PBEsol gives BiNb3 (Pm-3n) a linear CTE α_avg (300 K) of 7.679 10⁻⁶/K, a mode-averaged Grüneisen parameter at T = 300 K of 1.884, an isobaric heat capacity Cp at T = 300 K of 97.48 J/(mol K) and a S_298.15 of 136.32 J/(mol K).

r2SCAN gives AlCuSe2 (P4_2/m) a linear CTE α_avg (300 K) of -3.502 10⁻⁶/K, a linear thermal expansivity normal to the c-axis at 300 K of -1.872 10⁻⁶/K, a CTE ∥ c at 300 K of -6.761 10⁻⁶/K, a mode-averaged Grüneisen parameter at T = 300 K of -0.091, an isobaric heat capacity Cp at T = 300 K of 91.72 J/(mol K) and a S_298.15 of 149.64 J/(mol K).